DFT results

crystal; symmetry; system; theory; κ_lat [W m-1 K-1]; lattice contribution to thermal conductivity in the isotopically pure limit [W m-1 K-1]; lattice thermal conductivity κL for 100 nm grains [W m-1 K-1]; phonon thermal diffusivity Dph [mm²/s]; isochoric heat capacity per unit volume [MJ/(m³ K)]; anharmonic phonon linewidth as a percentage of phonon frequency (weighted by heat capacity)
hexagonal Y2O2S; P-3m1; at 300 K; DFT (r2SCAN); 16; 16; 9.0; 7.5; 2.12; 1.1
MgPtF6; R-3, no. 148; 600 K; DFT (r2SCAN); 4.8; 4.8; 4.0; 1.5; 3.17; 4.7
Sn3SeS3; P2_1/m, no. 11; 300 K; r²SCAN+rVV10; 0.89; 0.90; 0.77; 0.59; 1.50; 4.1
YScW2N6; C2/c, no. 15; 600 K; DFT (r2SCAN); 4.0; 4.0; 2.9; 1.6; 2.50; 3.6